Computed values

Li3PO4 (P-43m); LDA; cell volume: 116.6 Å³; number of formula units Z: 1
Hf4N3 (R3m); r2SCAN; cell volume (hexagonal axes, Z = 3): 278.0 Å³
tetragonal Ni₂Fe₃ (P4/mmm, no. 123); r2SCAN; cell volume V: 113.3 Å³; number of atoms in the cell: 10; volume per atom: 11.33 Å³
NaBiF6 (Fm-3m); PBEsol; cell volume V (32 atoms): 645.2 Å³
tetragonal Al₇CuLa₂ (P4mm, no. 99); r2SCAN; unit cell volume (10 atoms): 203.4 Å³
orthorhombic SnNa₂Cl₄ (Fmm2, no. 42); r2SCAN+rVV10; unit cell volume: 727.4 Å³; number of formula units Z: 4
hexagonal NiYSb (P6₃/mmc, no. 194); r2SCAN; cell volume V: 126.4 Å³; number of formula units Z: 2
CdMg2Cu2 (I4/mmm); MACE-MPA-0 (machine-learned potential); volume of the unit cell: 190.4 Å³; number of atoms in the cell: 10
Rb3OI (Pm-3m); PBEsol; volume of the conventional unit cell (5 atoms): 169.6 Å³
monoclinic GaCsSbBr₇ (Cm, no. 8); r2SCAN; conventional cell volume: 764.0 Å³; number of atoms in the cell: 20
hexagonal AgLi₁₀N₃ (P6̄m2, no. 187); r2SCAN+rVV10; unit cell volume: 177.7 Å³; number of atoms in the cell: 14
moschelite (HgI) (I4/mmm, no. 139); rev-vdW-DF2; conventional cell volume: 285.0 Å³; number of atoms in the cell: 8
hexagonal GaIrTh (P6̄2m, no. 189); PBEsol; unit-cell volume (Z = 3): 180.0 Å³
tetragonal Ta₂BaK₂O₇ (I4/mmm, no. 139); r2SCAN+D3(BJ); unit cell volume: 349.5 Å³; number of atoms in the cell: 24
cubic PtIrScMg (F4̄3m, no. 216); HSE06; unit-cell volume (16 atoms): 254.8 Å³
orthorhombic ZnPt (Pmmn, no. 59); PET-OMAD-S (machine-learned potential); unit cell volume: 57.13 Å³; number of formula units Z: 2
orthorhombic PdCa₅ (Pmma, no. 51); r2SCAN; unit-cell volume (12 atoms): 426.6 Å³
CaIrAlGa5 (P4mm); PBEsol; unit cell volume (8 atoms): 151.3 Å³; volume per atom: 18.91 Å³
monoclinic Cs₃BrI₂ (C2/m, no. 12); SevenNet-l3i5+D3(BJ) (machine-learned potential); unit cell volume: 1080 Å³; number of atoms in the cell: 24
TiHfCN (Pm); PBEsol; unit cell volume: 172.5 Å³; number of formula units Z: 4
Ni5Be3Si4 (R-3m); r2SCAN; unit-cell volume (hexagonal axes, Z = 3): 392.4 Å³; volume per atom: 10.90 Å³
rock-salt YN; r2SCAN; volume of the unit cell: 117.3 Å³; number of formula units Z: 4
tetragonal KLiF₂ (P4/mmm, no. 123); PBE; unit-cell volume: 62.80 Å³; number of formula units Z: 1; volume per atom: 15.70 Å³
BeZnGe2As4 (I-4); WC; unit cell volume: 336.8 Å³; number of formula units Z: 2